Calculated properties

Rb₂PtSb₂ [Cmcm]; DFT-PBE; volume 37 Å³/atom
cuprite (copper(I) oxide), -0.5% (001) biaxial strain; DFT-PBEsol; calculated smallest direct gap 0.540 eV; vs observed: unstrained Cu2O (Pn-3m): band gap 2.1 eV (direct)